DFT results

At the r²SCAN+rVV10 level, orthorhombic Ba3GaBi3 in Cmce shows an electron effective mass for density of states calculations of 0.42 m_0, a Nc at 300 K of 6.9e+18 cm⁻³, a spacing of the two lowest CBs of 0.28 eV, a mh of 0.41 m_0, a hole DOS mass mdh of 0.51 m_0 and an effective DOS Nv (T = 300 K) of 9.1e+18 cm⁻³.
At the r²SCAN+rVV10 level, glassy 33.9Nb2O5–23.6Ta2O5–42.5TiO2 (mol%) (remark: a learned potential made the glass; this method failed its lab check; its conductivities tend to be low) shows a κAF(600 K) of 0.900 W m⁻¹ K⁻¹.
At the r²SCAN+rVV10 level, monoclinic NaTl2NpS4 in P2/m shows a S 3p electron count per atom (filled states) of 4.5 and a DOS-weighted average of E − E_VBM over occupied S 3p states of -2.17 eV.
At the AFQMC on cohesion (with the RPA's size correction) level, tetragonal MgAl2GeN4 in I-42m shows an E_coh (AFQMC) of 5.168 eV per atom and a correlation fraction of the cohesive energy (E_coh^corr/E_coh) of 39 %.
According to r²SCAN+rVV10, rhombohedral Ca6P3N in R-3 (calculated at 600 K) has a lattice contribution to the thermal conductivity along a within one grain of size 100 nm of 1.7 W m⁻¹ K⁻¹, a b-axis lattice thermal conductivity of a single 100 nm grain of 1.7 W m⁻¹ K⁻¹ and a lattice contribution to the thermal conductivity along c within one grain of size 100 nm of 1.6 W m⁻¹ K⁻¹.
At the r2SCAN level, monoclinic MgSn2O5 in Cc shows a cell volume per atom of 11.9 Å³/atom.
At the HSE06 level, epsilon-Ti2N in P42/mnm (-1% biaxial strain in the (110) plane) shows a frequency of the lowest Γ-point optical mode (negative values denote imaginary frequencies) of 65.87 cm^-1.
At the SevenNet-0+D3(BJ) (machine-learned potential) level, SrYF5 in P4/mmm shows an elastic tensor component C44 of 48.43 GPa, an isotropic Poisson ratio (VRH) of 0.280, a longitudinal sound speed in the polycrystalline material of 5.585 km/s, a shear sound speed (polycrystalline) of 3.089 km/s and a Debye temperature from elastic wave velocities of 432.7 K.